{"formula": "Ca7Sn3N2", "sg": "Cmmm", "xc": "r²SCAN", "small-sphere absorption in water over the 400–700 nm range [μm²/μm³]": 12, "small-sphere absorption in water over the 700–1350 nm range [μm²/μm³]": 3.9}
{"formula": "SrAg5(11-21) (P6/mmm)/ZrS3(001) (P21/m)", "xc": "r²SCAN+rVV10 with HSE06 band edges", "remark": "this method failed a lab check: a barrier's change between two metals on one substrate", "electron Schottky barrier [eV]": 0.32, "hole Schottky barrier [eV]": 1.65}
{"formula": "Ag5Zn4In", "sg": "P4/mmm", "xc": "r²SCAN", "electric field gradient Vzz at In [×10²¹ V/m²]": -1.74, "asymmetry parameter of the electric field gradient at In": 0.00, "In quadrupolar coupling magnitude [MHz]": 32.5, "highest nuclear quadrupole resonance frequency of indium [MHz]": 5.41}
{"formula": "Na6CdCl8", "sg": "Fm-3m", "xc": "r²SCAN", "Na phonon band center [cm-1]": 154, "Cd phonon band center [cm-1]": 100, "Cl phonon band center [cm-1]": 146}
{"formula": "InPS4", "sg": "I-4", "case": "(301) face", "xc": "r²SCAN", "specific surface energy [J/m2]": 0.38}
{"formula": "Ti6PdGaN2", "sg": "Fm-3m", "xc": "r²SCAN", "reflectivity at 450 nm [%]": 46, "reflectivity at 550 nm [%]": 59, "reflectivity at 633 nm [%]": 57, "reflectivity at 650 nm [%]": 57}
{"formula": "CaIrCu", "sg": "Imma", "xc": "r²SCAN", "Cu quadrupolar coupling magnitude [MHz]": 35.3, "highest nuclear quadrupole resonance frequency of copper [MHz]": 17.7}
{"formula": "AgCu3F9", "sg": "P21/m", "case": "(010) face, terminated by 3 F over 3 Cu", "xc": "r²SCAN", "vacuum work function [eV]": 6.97}
{"formula": "La2ZrIr4Ga3", "sg": "P-4m2", "xc": "r²SCAN", "ε2^inter(0.5 eV)": 53, "ε2^inter(0.75 eV)": 34, "ε2^inter(1 eV)": 22, "ε2^inter(1.25 eV)": 28, "ε2^inter(1.5 eV)": 27, "ε2^inter(2 eV)": 17}
{"formula": "CaGeSiO5", "sg": "C2/c", "case": "Li replacing Ca", "xc": "DD-RSH-CAM", "remark": "further charges may be stable", "(0/-1) acceptor level above the valence band [eV]": 2.51, "(0/-1) acceptor level below the conduction band [eV]": 5.17}
{"formula": "FeCu2Sn4", "sg": "I4/mmm", "xc": "PBEsol", "heat of formation [eV per atom]": 0.15}
{"formula": "Ti2PdAu2", "sg": "Cmcm", "xc": "r²SCAN", "bulk resistivity times mean free path along the axis where the product is largest [×10⁻¹⁶ Ω m²]": 27.3}
{"formula": "InGa5P5Sb", "sg": "P3m1", "case": "in the InGa5As5Sb lattice", "xc": "GFN1-xTB (tight binding)", "lowest zone-center optical phonon frequency (negative if imaginary) [cm-1]": 32.03}
{"formula": "CdMgZnSSe2", "sg": "Cc", "case": "+0.75% uniaxial strain parallel to [010]", "xc": "PBEsol", "static dielectric constant κ": 9.1}
{"formula": "AgPdRhO4", "sg": "Imma", "case": "holes", "xc": "r²SCAN + SOC", "remark": "The undoped crystal's own electrons and holes change the coefficient by 10 μV/K or more up to 10¹⁸ per cm³ at 300 K, up to 10²⁰ at 600 K and up to 10²¹ at 900 K, and the second set's often at heavier doping and lower temperature too. Those values, of which some even have their sign reversed, hang on the gap, and on giving electrons and holes the same relaxation time. r2SCAN usually makes a gap too narrow. HSE06 gives these bands a gap of 1.21 eV", "Seebeck coefficient S at T = 600 K and doping concentration 1e+18 cm⁻³ [μV K⁻¹]": -168, "Seebeck coefficient S at T = 600 K and doping concentration 1e+19 cm⁻³ [μV K⁻¹]": -99, "Seebeck coefficient S at T = 600 K and doping concentration 1e+20 cm⁻³ [μV K⁻¹]": 285, "Seebeck coefficient S at T = 600 K and doping concentration 1e+21 cm⁻³ [μV K⁻¹]": 188}
{"formula": "K3LaPu2S6", "sg": "C2/m", "xc": "r²SCAN+rVV10", "electron effective mass [m₀]": 11.00}